Computed values

formula; space group; method; unit cell volume (5 atoms) [Å³]
Fe3ZnC; Pm-3m; DFT (PBE); 54.19